DFT results

* trigonal W5Nb4 (space group #164): WC D(E) averaged from about 0.2 eV below to about 0.2 eV above EF 0.523 states/eV per atom